{"formula": "VRhAs", "sg": "Pnma", "xc": "PET-OMat-S (machine-learned potential)", "unit-cell volume (12 atoms) [Å³]": 175.3}
{"formula": "TiRu2Al", "sg": "P4/mmm", "xc": "GGA-PBE", "unit-cell volume [Å³]": 56.48, "number of formula units Z": 1}
{"formula": "NiP2", "sg": "Pbca", "xc": "r²SCAN", "unit-cell volume [Å³]": 325.4, "number of formula units Z": 8, "volume per atom [Å³]": 13.56}
{"formula": "Ba2C3", "sg": "Pnnm", "xc": "revTPSS", "unit-cell volume (10 atoms) [Å³]": 232.5, "volume per atom [Å³]": 23.25}
{"formula": "Ag3Mo3O9(AsO4)", "sg": "R-3m", "xc": "HSE", "unit-cell volume (hexagonal axes) [Å³]": 2144, "number of formula units Z": 6, "volume per atom [Å³]": 17.87}
{"formula": "BaNi2As2", "sg": "C2/m", "xc": "MACE-MPA-0 (machine-learned potential)", "unit-cell volume (Z = 2) [Å³]": 204.2, "volume per atom [Å³]": 20.42}
{"formula": "KNa2CuF8", "sg": "P-1", "xc": "r²SCAN", "unit-cell volume (12 atoms) [Å³]": 156.6}
{"formula": "NbAgCo2Ni2", "sg": "Imm2", "xc": "BEEF-vdW", "unit-cell volume [Å³]": 155.4, "number of formula units Z": 2, "volume per atom [Å³]": 12.95}
{"formula": "Mg2MnTiN4", "sg": "P2/m", "xc": "GGA-PBEsol", "unit-cell volume [Å³]": 74.32, "number of atoms in the cell": 8, "volume per atom [Å³]": 9.290}
{"formula": "PtCuAl4", "sg": "I422", "xc": "GGA-PBE", "unit-cell volume (12 atoms) [Å³]": 187.9, "volume per atom [Å³]": 15.66}
{"formula": "Ti3Ir", "sg": "P4/mmm", "xc": "GAM", "unit-cell volume (4 atoms) [Å³]": 62.47, "volume per atom [Å³]": 15.62}
{"formula": "CoPt4Ga2", "sg": "Ibam", "xc": "r²SCAN", "unit-cell volume (28 atoms) [Å³]": 413.6}
{"formula": "cubic perovskite cesium calcium fluoride", "sg": "Pm-3m", "xc": "r²SCAN", "unit-cell volume [Å³]": 92.70, "number of formula units Z": 1}
{"formula": "K3RbSeO4", "sg": "R3m", "xc": "GGA-PBE", "unit-cell volume (hexagonal axes, 27 atoms) [Å³]": 639.8}
{"formula": "Ba3Pb2", "sg": "P4_32_12", "xc": "GGA-PBEsol", "unit-cell volume [Å³]": 793.7, "number of formula units Z": 4}
{"formula": "PbSnBi2", "sg": "P3m1", "xc": "GGA-PBE", "unit-cell volume (4 atoms) [Å³]": 154.5}
{"formula": "MoH", "sg": "P63/mmc", "xc": "r²SCAN-L", "unit-cell volume (Z = 2) [Å³]": 35.15, "volume per atom [Å³]": 8.787}
{"formula": "V4CrOs", "sg": "Cmmm", "xc": "r²SCAN", "unit-cell volume [Å³]": 155.4, "number of formula units Z": 2}
{"formula": "Na5O2", "sg": "R-3m", "xc": "r²SCAN+rVV10", "unit-cell volume (hexagonal axes, Z = 3) [Å³]": 377.8}
{"formula": "beta-diniobium carbide", "sg": "P-31m", "xc": "mBEEF", "unit-cell volume [Å³]": 123.9, "number of formula units Z": 3, "volume per atom [Å³]": 13.77}
{"formula": "CaBaTi2O6", "sg": "Pmm2", "xc": "GGA-PBE", "unit-cell volume (10 atoms) [Å³]": 130.6}
{"formula": "TlMoH2Cl8", "sg": "P-1", "xc": "r²SCAN+U+rVV10", "unit-cell volume [Å³]": 273.2, "number of formula units Z": 1}
{"formula": "SiGe", "sg": "P-6m2", "xc": "LDA", "unit-cell volume [Å³]": 166.0, "number of formula units Z": 4}
{"formula": "La4O4SeS2", "sg": "Amm2", "xc": "r²SCAN+rVV10", "unit-cell volume (Z = 2) [Å³]": 446.2}